Computed values

pyrite-type nickel diarsenide
functional: DFT (r2SCAN)
ΔE$_{f}$: -0.26 eV per atom

NbSe$_{2}$Br$_{2}$ (space group C2/m, #12)
functional: r2SCAN+D4
ΔE$_{f}$: -0.91 eV per atom

IrCuAl$_{3}$ (space group P3m1, #156)
functional: DFT (r2SCAN)
ΔE$_{f}$: -0.66 eV per atom

KMoF3 (space group I4/mcm)
functional: DFT (r2SCAN)
ΔE$_{f}$: -2.24 eV per atom

ordered Zr$_{1.5}$Ti$_{0.5}$Sb (space group P$\bar{4}$m2, #115)
functional: DFT (PBEsol)
ΔE$_{f}$: -0.70 eV per atom

B$_{3}$SeS$_{4}$ (space group P1, #1)
functional: HSE06+D3
ΔE$_{f}$: -0.39 eV per atom

Mo$_{2}$Mn$_{3}$Si (space group P6$_{3}$/mmc, #194)
functional: DFT (r2SCAN)
ΔE$_{f}$: -0.15 eV per atom

HfZrO4 (space group P21)
functional: DFT (r2SCAN)
ΔE$_{f}$: -3.77 eV per atom

PtCu (space group P4/mmm, #123)
functional: DFT (r2SCAN)
ΔE$_{f}$: -0.15 eV per atom

YScSe2 (space group P-3m1)
functional: DFT (PBEsol)
ΔE$_{f}$: -1.74 eV per atom

Bi$_{2}$CuTiO$_{6}$ (space group P2$_{1}$/c, #14)
functional: r2SCAN+U
ΔE$_{f}$: -1.80 eV per atom

Rb$_{2}$CdPdCl$_{6}$ (space group Fm$\bar{3}$m, #225)
functional: r2SCAN+rVV10
ΔE$_{f}$: -1.57 eV per atom

BiSbS2I2 (space group Pm)
functional: DFT (r2SCAN)
ΔE$_{f}$: -0.39 eV per atom

HfSiC$_{2}$ (space group P3m1, #156)
functional: DFT (PBEsol)
ΔE$_{f}$: -0.03 eV per atom

Sc2Bi (space group I4/mmm)
functional: DFT (r2SCAN)
ΔE$_{f}$: -0.63 eV per atom

sodium metaborate (space group R$\bar{3}$c, #167)
functional: DFT (PBEsol)
ΔE$_{f}$: -2.29 eV per atom
observed: formation enthalpy -977 kJ/mol (298 K)